{"formula": "Li2Cr3WO8", "sg": "Cc", "xc": "r²SCAN+U", "net moment [μB/formula unit]": 4.00}
{"formula": "CoPd", "sg": "Cmcm", "xc": "r2SCAN", "magnetic moment [μB/formula unit]": 2.39}
{"formula": "Ba2CuWO6", "sg": "I4/mmm", "xc": "r2SCAN", "remark": "other calculations of this phase find no net moment", "magnetic moment [μB/formula unit]": 1.0}
{"formula": "CaPt", "sg": "P63/mmc", "xc": "PBE", "total spin moment [μB/formula unit]": 0.00}
{"formula": "CrFe2ZnN", "sg": "P4/mmm", "xc": "AM05", "remark": "another spin order may be lower", "magnetic moment [μB/formula unit]": 3.33}
{"formula": "CaCu3SiGe3O12", "sg": "R-3", "xc": "PBEsol", "remark": "another spin order may be lower", "magnetic moment [μB/formula unit]": 3.0}
{"formula": "Li2InAlS4", "sg": "I-4", "xc": "r2SCAN", "M_tot per f.u. [μ_B]": 0.00}
{"formula": "SrPrEuNbO6", "sg": "P-1", "xc": "r2SCAN", "remark": "4f moments left out", "total magnetic moment [μB per formula unit]": 0.00}
{"formula": "Ca2CoTaO6", "sg": "P21/m", "xc": "r²SCAN+U", "magnetic moment per formula unit [μB]": 0.00}
{"formula": "CuFe5O8", "sg": "F-43m", "xc": "r2SCAN", "magnetic moment per formula unit [μB]": 15.00}
{"formula": "Fe2CrF7", "sg": "C2/m", "xc": "r²SCAN+U", "remark": "the magnetic order is undecided", "net magnetic moment [μB per formula unit]": 5.0}
{"formula": "WV3O8", "sg": "Immm", "xc": "r2SCAN", "remark": "another spin order may be lower", "total spin moment [μB/formula unit]": 5.00}
{"formula": "Sr2HfMnO6", "sg": "Fm-3m", "xc": "r2SCAN", "total magnetic moment per formula unit [μB]": 0.00}
{"formula": "YGeTe", "sg": "P-3m1", "xc": "r²SCAN+D4", "magnetic moment per formula unit [μB]": 0.00}
{"formula": "Cu4VO4", "sg": "P21/c", "xc": "r²SCAN+U", "remark": "the magnetic order is undecided", "magnetic moment [μB per formula unit]": 1.00}
{"formula": "TiNb2B4", "sg": "Immm", "xc": "r2SCAN", "total spin moment per formula unit [μB]": 0.00}
{"formula": "Fe2CoPd", "sg": "P4/mmm", "xc": "AM05", "remark": "another spin order may be lower", "M_tot per f.u. [μ_B]": 7.74}
{"formula": "MnNiP", "sg": "Pnma", "xc": "PBE", "M_tot per f.u. [μ_B]": 2.2}
{"formula": "LiFe3O4", "sg": "P-1", "xc": "r²SCAN+U", "total magnetic moment [μB/formula unit]": 0.00}
{"formula": "SrMg2SiH2", "sg": "P-3m1", "xc": "r2SCAN", "total magnetic moment [μB/formula unit]": 0.00}
{"formula": "LiSrN", "sg": "P42/mmc", "xc": "r²SCAN+rVV10", "magnetic moment [μB per formula unit]": 0.00}
{"formula": "FeSbO3", "sg": "R3m", "xc": "r²SCAN+U", "total spin moment per formula unit [μB]": 0.00}
{"formula": "Hf3B2Te", "sg": "P63/mmc", "xc": "r2SCAN", "net moment per formula unit [μB]": 0.00}
{"formula": "LaGdFe2O6", "sg": "Pmc21", "xc": "r²SCAN+U", "remark": "the magnetic order is undecided", "total spin moment per formula unit [μB]": 0.00}